First-principles data

r2SCAN+rVV10 predicts that Au1 In1 Te2 (P42/mbc, tetragonal) has a bulk modulus of 29 GPa.
DFT-r2SCAN predicts that Ca2CoGa2 (C2/m) has a bulk modulus of 45 GPa.
DFT-r2SCAN gives Ag1 F7 Y2 (R-3m, rhombohedral) a bulk modulus of 78 GPa.
DFT-PBEsol predicts that Cu3 Rh1 (Pmmm, orthorhombic) has a bulk modulus of 193 GPa.
DFT-r2SCAN predicts that Bi1 Rh4 Sn3 (Pm, monoclinic) has a bulk modulus of 127 GPa.
DFT-r2SCAN gives MgPtGa5 (P4/mmm) a bulk modulus of 84 GPa.
r2SCAN+rVV10 gives Ca1 Mg1 S2 (R-3m, rhombohedral) a bulk modulus of 71 GPa.
MACE-MPA-0 (machine-learned potential) gives Ag2 Ta3 (I4/mmm, tetragonal) a bulk modulus of 120 GPa.
DFT-r2SCAN gives Pt3 Rh4 (Imm2, orthorhombic) a bulk modulus of 271 GPa.
DFT-r2SCAN predicts that Mn4Al5 (C2/m) has a bulk modulus of 99 GPa.
DFT-r2SCAN gives Au2 Ca3 Sn2 (C2/m, monoclinic) a bulk modulus of 50 GPa.
DFT-r2SCAN gives CaMg4Sn2 (P42/mnm) a bulk modulus of 44 GPa.